Computed values

[r2SCAN] filled skutterudite Os4ThAs12, at 300 K: lattice contribution to thermal conductivity in the isotopically pure limit = 5.3 W/mK, isochoric heat capacity per unit volume = 2.09 MJ/(m³ K), C_v-weighted anharmonic phonon linewidth as % of frequency = 0.70, cubic-to-harmonic force ratio in percent at classical thermal displacements = 13